With HSE06, we obtain for LaAuTeS in Pbcm, No. 57 a calculated least direct gap of 1.35 eV, a calculated band gap with spin-orbit coupling of 1.05 eV and a calculated least direct gap with spin-orbit coupling of 1.26 eV.
With HSE06, we obtain for Cs2IrO2F4 in C2/m a calculated least direct gap of 1.83 eV.
With HSE06, we obtain for Ce4N2Te2S in C2/m a calculated least direct gap of 0.70 eV.
With HSE06, we obtain for SrHI2 in C2/m, No. 12 a calculated least direct gap of 5.08 eV, a calculated band gap with spin-orbit coupling of 4.58 eV and a calculated least direct gap with spin-orbit coupling of 4.82 eV.